{"compound": "o-HfO₂", "space_group": "Pca2₁", "system": "Ta at the Hf position complexed with La at the Hf position", "method": "r²SCAN", "transition level above valence band (+1/0) [eV]": 0.00, "transition level above valence band (0/-1) [eV]": 4.05, "transition level above valence band (-1/-3) [eV]": 4.42}
{"compound": "BiMgVO5", "space_group": "P21/c", "system": "Si on V's site", "method": "r2SCAN with HSE06 band edges", "remark": "further charges may be stable", "transition level above valence band (0/-1) [eV]": 1.19, "transition level below conduction band (0/-1) [eV]": 3.21}
{"compound": "Sn₂Ba₃", "space_group": "P4₃2₁2", "system": "N at the Sn position", "method": "r2SCAN with HSE06 band edges", "transition level above valence band (+1/-1) [eV]": 0.49, "transition level below conduction band (+1/-1) [eV]": 0.26}
{"compound": "xenotime TbPO₄", "system": "O self-interstitial", "method": "HSE06", "remark": "further charges may be stable; 4f levels left out", "transition level above valence band (+1/0) [eV]": 0.95, "transition level below conduction band (+1/0) [eV]": 6.93, "transition level above valence band (0/-2) [eV]": 3.91, "transition level below conduction band (0/-2) [eV]": 3.97}